Calculated properties

| Compound | Space group | Theory | Calculated energy gap of a single layer in vacuum [eV] |
|---|---|---|---|
| Sb2Si3O9 | P63/m | r2SCAN+rVV10 | 5.47 |
| Ge5P12Se5 | P21/m | r2SCAN+rVV10 | 1.38 |